Within r2SCAN+U+rVV10, NiBr<sub>2</sub> in R-3m, no. 166 (T = 300 K) is found to have a cutoff frequency for 50% of the phonon heat transport of 69 cm^-1 and a cutoff frequency for 90% of the phonon heat transport of 116 cm^-1.
Within r2SCAN, CaCd<sub>2</sub>As<sub>2</sub> in P-3m1, no. 164 (T = 300 K) is found to have a cutoff frequency for 50% of the phonon heat transport of 37 cm^-1 and a cutoff frequency for 90% of the phonon heat transport of 82 cm^-1.
Within r2SCAN, AgGaAl4S8 in P-42m (at 300 K) is found to have a cutoff frequency for 50% of the phonon heat transport of 77 cm^-1 and a cutoff frequency for 90% of the phonon heat transport of 218 cm^-1.
Within r2SCAN+U, KV(HPO<sub>3</sub>)<sub>2</sub> in Cmc2<sub>1</sub>, no. 36 (T = 300 K) is found to have a cutoff frequency for 50% of the phonon heat transport of 79 cm^-1 and a cutoff frequency for 90% of the phonon heat transport of 224 cm^-1.
Ca<sub>3</sub>IrO<sub>6</sub> in P2<sub>1</sub>/c, no. 14 (T = 600 K) was studied in r2SCAN, where its cutoff frequency for 50% of the phonon heat transport equals 57 cm^-1 and its cutoff frequency for 90% of the phonon heat transport equals 234 cm^-1.
ZnSnP<sub>2</sub> in P-4m2, no. 115 (T = 300 K) was studied in r2SCAN, where its cutoff frequency for 50% of the phonon heat transport equals 55 cm^-1 and its cutoff frequency for 90% of the phonon heat transport equals 102 cm^-1.
CuGaTeS in Cc, no. 9 (T = 600 K) was studied in r2SCAN, where its cutoff frequency for 50% of the phonon heat transport equals 36 cm^-1 and its cutoff frequency for 90% of the phonon heat transport equals 62 cm^-1.
Within r2SCAN+rVV10, AgCuCdSnSe<sub>4</sub> in I-4, no. 82 (T = 300 K) is found to have a cutoff frequency for 50% of the phonon heat transport of 23 cm^-1 and a cutoff frequency for 90% of the phonon heat transport of 82 cm^-1.
Within r2SCAN+U+rVV10, 1T-VCl<sub>2</sub> (T = 300 K) is found to have a cutoff frequency for 50% of the phonon heat transport of 78 cm^-1 and a cutoff frequency for 90% of the phonon heat transport of 139 cm^-1.
Within r2SCAN, LaP<sub>5</sub>O<sub>14</sub> in P2<sub>1</sub>/c, no. 14 (T = 300 K) is found to have a cutoff frequency for 90% of the phonon heat transport of 471 cm^-1.
ZnInCrSe<sub>4</sub> in Imma, no. 74 (T = 600 K) was studied in r2SCAN, where its cutoff frequency for 50% of the phonon heat transport equals 35 cm^-1 and its cutoff frequency for 90% of the phonon heat transport equals 106 cm^-1.
Within r2SCAN+U, Ba<sub>4</sub>Mn<sub>3</sub>O<sub>10</sub> in Cmce, no. 64 (T = 300 K) is found to have a cutoff frequency for 50% of the phonon heat transport of 53 cm^-1 and a cutoff frequency for 90% of the phonon heat transport of 267 cm^-1.